Computed values

| compound | symmetry | theory | remark | result |
|---|---|---|---|---|
| Sc6SiP2Te3 | C2/m | r2SCAN | - | unit cell volume (Z = 2) 535.4 Å³ |
| LiHfPtTl | F-43m | LAK | - | unit cell volume 286.5 Å³; number of atoms in the cell 16 |
| K2MgV3F12 | C2/m | r²SCAN+U | - | unit cell volume (36 atoms) 561.2 Å³ |
| HfZr2S3Se3 | Cm | PET-OMat-S+D3(BJ) (machine-learned potential) | - | unit cell volume (Z = 2) 415.6 Å³ |
| KNaSe | P-62m | r²SCAN+rVV10 | - | unit cell volume 247.8 Å³; number of formula units Z 3; volume per atom 27.53 Å³ |
| Hf2ZrN | Cmmm | PBEsol | - | unit cell volume (8 atoms) 137.5 Å³ |
| Li2TeCl6 | P42/mnm | r²SCAN+rVV10 | - | unit cell volume (Z = 2) 410.9 Å³ |
| DyLaRu6C4 | P6/mmm | PBE | - | unit cell volume 153.9 Å³; number of formula units Z 1 |
| ScPdAg | Fmm2 | r2SCAN | - | unit cell volume 211.9 Å³; number of formula units Z 4 |
| Cr2MnB2 | P4/mbm | PBEsol | not the ground state | unit cell volume (Z = 2) 85.41 Å³; volume per atom 8.541 Å³ |
| CeCoIn5 | P4/mmm | B3LYP | - | unit cell volume 176.5 Å³; number of formula units Z 1; volume per atom 25.22 Å³ |
| InSbS | P21/m | PBEsol | - | unit cell volume 159.2 Å³; number of atoms in the cell 6 |
| HgMgZnS2Se | Pm | vdW-DF3-opt1 | - | unit cell volume 281.9 Å³; number of atoms in the cell 12 |
| La2TiVO6 | Fm-3m | PBEsol | doubtful | unit cell volume 467.4 Å³; number of atoms in the cell 40 |
| Zn7S2Te5 | R3m | PBEsol | - | unit cell volume (hexagonal axes) 1065 Å³; number of atoms in the cell 42 |
| TiAuAl | P-6m2 | r2SCAN | - | unit cell volume (Z = 1) 49.74 Å³; volume per atom 16.58 Å³ |
| Nb2CN | P3m1 | PET-OMat-S (machine-learned potential) | - | unit cell volume 55.91 Å³; number of atoms in the cell 4 |
| Ni3Sn-type La3Al | - | r2SCAN | - | unit cell volume (Z = 2) 247.6 Å³ |
| SrSn3Se4 | Cmmm | CAM-B3LYP | - | unit cell volume 467.6 Å³; number of formula units Z 2 |
| CaSn3F12 | P-1 | r2SCAN | - | unit cell volume 526.7 Å³; number of atoms in the cell 32 |
| Zr5AgHg2 | I4/mmm | r2SCAN | - | unit cell volume 338.1 Å³; number of formula units Z 2; volume per atom 21.13 Å³ |
| Rb2FeTiO4 | C2221 | r²SCAN+U | - | unit cell volume 568.6 Å³; number of atoms in the cell 32 |
| HgZnSTe | P3m1 | LDA | - | unit cell volume 101.6 Å³; number of atoms in the cell 4 |
| Ba5Sn2As | I4/mcm | r2SCAN | - | unit cell volume (32 atoms) 1313 Å³ |
| rock-salt lead selenide | Fm-3m | RPBE | - | unit cell volume (Z = 4) 247.6 Å³ |
| Ba2Zr2Pd3O8 | I4/mmm | PBEsol | - | unit cell volume 447.6 Å³; number of atoms in the cell 30; volume per atom 14.92 Å³ |
| hexagonal Laves phase CaMg2 | - | r²SCAN-L | - | unit cell volume 327.8 Å³; number of formula units Z 4 |
| ZrRuCoGe | P-43m | PBEsol | - | unit cell volume (16 atoms) 227.7 Å³ |
| molybdenum trisulfide (MoS3) | Imma | PET-MAD-S 1.6 (machine-learned potential) | - | unit cell volume 304.3 Å³; number of atoms in the cell 16; volume per atom 19.02 Å³ |
| Os2B3 | P63/mmc | r²SCAN+rVV10 | - | unit cell volume (Z = 2) 95.10 Å³ |
| Pt2Mo-type VNi2 | Immm | optB86b-vdW | - | unit cell volume 67.22 Å³; number of formula units Z 2 |
| cobalt disilicide (CoSi2) | I4/mcm | TM | - | unit cell volume 140.7 Å³; number of formula units Z 4; volume per atom 11.72 Å³ |